CuHf2H2 (I4/mmm) was studied in r2SCAN+SOC, where its volume of the unit cell (10 atoms) equals 119.0 Å³.